First-principles data

Si2Se (Cmcm), As on Se's site, in the growth that favours it most | r²SCAN+rVV10 with HSE06 band edges | defect formation energy with EF halfway between the VBM and CBM 0.76 eV
Cr₂NiAu (P4/mmm) | GGA-PBEsol | density of states N(E) averaged over approximately EF ± 0.4 eV 1.065 states/eV per atom | highest spin moment of any atom 2.114 Bohr magnetons | orbital moment of the most magnetic element -0.006 Bohr magnetons | Hill-averaged shear modulus GH 105.6 GPa | E_VRH 265.4 GPa | highest Γ-point phonon frequency of the simulation cell 296.0 cm^-1
CaBiPO₆ (P312) | r²SCAN | ρ 5.593 g cm⁻³ | average distance from each atom to its closest neighbor 1.845 Å | cell length a 5.087 Å | c-axis length 4.981 Å | average distance from the Ca site to its 6 nearest neighbors 2.401 Å
Mg2SrS3 (P-3m1) | LDA | mean atomic volume 19.9 Å^3/atom
TiRuRhAl (P4mm) | PET-OMAD-S (machine-learned potential) | Hill-averaged shear modulus GH 103.9 GPa | E_VRH 266.0 GPa | C11 335.2 GPa | C12 147.7 GPa | C13 123.5 GPa | C33 355.5 GPa
La₄Pd₂In₅ (P2/m) | r²SCAN | optical absorption per unit volume of a small spherical particle in water between 400 and 700 nm 20 μm²/μm³ | optical absorption per unit volume of a small spherical particle in water between 700 and 1350 nm 5.7 μm²/μm³
NaTlNpBr6 (P-31c) | r²SCAN+rVV10 | local magnetic moment on Np 2.98 Bohr magnetons
BaHfSeS₂ (P4/mmm) | r²SCAN + SOC | SOC-induced spin-splitting parameter α (conduction band) 0.00 eV Å